| formula | space group | functional | remark | result |
|---|---|---|---|---|
| CaAs | P-62m | MS-PBEl | - | unit-cell volume (12 atoms) 328.1 Å³; volume per atom 27.34 Å³ |
| Bi2Ir | Fm-3m | DFT-LDA | - | unit-cell volume 286.7 Å³; number of atoms in the cell 12; volume per atom 23.89 Å³ |
| Ca₆S₅ | #12 | DFT (r2SCAN) | - | unit-cell volume 552.0 Å³; number of formula units Z 2; volume per atom 25.09 Å³ |
| ordered WTaS₁.₅Se₂.₅ | #156 | rVV10 | - | unit-cell volume 252.6 Å³; number of atoms in the cell 12 |
| Mo₂PtCo | #25 | optPBE-vdW | - | unit-cell volume (4 atoms) 57.66 Å³; volume per atom 14.41 Å³ |
| MgHf₃N₄ | #221 | LAK | - | unit-cell volume 91.20 Å³; number of atoms in the cell 8 |
| La₂NiSn | #160 | DFT (PBEsol) | - | unit-cell volume (hexagonal axes, Z = 3) 286.9 Å³ |
| Sr6Si2SO | C2/m | MACE-MPA-0 (machine-learned potential) | - | unit-cell volume (Z = 2) 590.4 Å³ |
| CdGaPSe | R3m | DFT (r2SCAN) | - | unit-cell volume (hexagonal axes) 287.9 Å³; number of formula units Z 3 |
| NbMo | #65 | DFT (r2SCAN) | - | unit-cell volume (Z = 2) 66.66 Å³ |
| bromargyrite (AgBr) | - | LAK | - | unit-cell volume 210.1 Å³; number of atoms in the cell 8 |
| La₂GeI₂ | #164 | DFT (PBE) | - | unit-cell volume (Z = 1) 206.7 Å³; volume per atom 41.34 Å³ |
| Nb₂CN | #123 | DFT (PBE) | - | unit-cell volume 44.06 Å³; number of formula units Z 1; volume per atom 11.02 Å³ |
| NbVB2 | Pmc21 | DFT-LDA | - | unit-cell volume (Z = 2) 79.65 Å³; volume per atom 9.956 Å³ |
| Ba₂SrSc | #47 | DFT (r2SCAN) | - | unit-cell volume (Z = 1) 189.8 Å³; volume per atom 47.46 Å³ |
| BaMgGa4 | Pmmm | MACE-MPA-0 (machine-learned potential) | - | unit-cell volume (6 atoms) 150.2 Å³ |
| orthorhombic CaGe₂O₅ | - | DFT (r2SCAN) | - | unit-cell volume (Z = 4) 348.5 Å³ |
| LaYO₃ | #156 | DFT (PBEsol) | - | unit-cell volume (Z = 3) 219.0 Å³ |
| Ti4HfCN4 | R3m | PET-MAD-S 1.6 (machine-learned potential) | - | unit-cell volume (hexagonal axes) 303.8 Å³; number of atoms in the cell 30 |
| CeLiGe | #194 | GAM | doubtful | unit-cell volume 143.6 Å³; number of atoms in the cell 6 |
| Zr₂HfNb₂N₅ | #160 | DFT (PBEsol) | - | unit-cell volume (hexagonal axes, 30 atoms) 334.7 Å³ |
| C₄H₈N₁₀S₈ | #2 | DFT-LDA | - | unit-cell volume (30 atoms) 371.8 Å³ |
| InGaV₂O₆ | #12 | hybrid DFT (HSE06) | - | unit-cell volume 908.0 Å³; number of formula units Z 8 |
| Mg₂PbS₃ | #164 | DFT (r2SCAN) | - | unit-cell volume (6 atoms) 122.6 Å³; volume per atom 20.43 Å³ |